First-principles data

With PBE, we obtain for cubic Ni2MnGa [Fm-3m] a unit cell volume of 195.7 Å³, a number of atoms in the cell of 16 and a volume per atom of 12.23 Å³.
With r2SCAN+U+rVV10, we obtain for Ni7SnO16 [P-3m1] a unit cell volume (24 atoms) of 241.2 Å³ and a volume per atom of 10.05 Å³.
With r2SCAN+D3(BJ), we obtain for tetragonal SrRu2SiGe [I4mm] a unit cell volume of 183.3 Å³ and a number of formula units Z of 2.
Calculations on trigonal Cs2Zr(PO4)2 [P-3m1] with r2SCAN yield a cell volume V (13 atoms) of 243.8 Å³.
Calculations on tetragonal Sc2GaN3 [I4/mmm] with r2SCAN yield a unit-cell volume of 130.8 Å³ and a number of formula units Z of 2.
With r2SCAN, we obtain for orthorhombic FePSe [Pmn2_1] a unit cell volume of 89.25 Å³, a number of atoms in the cell of 6 and a volume per atom of 14.88 Å³.
Calculations on orthorhombic CaAl2Te4 [Cccm] with PBEsol yield a cell volume V (28 atoms) of 852.0 Å³.
Calculations on monoclinic Sr2GeTe5 [Cm] with PET-OMat-S (machine-learned potential) yield a unit cell volume (Z = 2) of 563.4 Å³.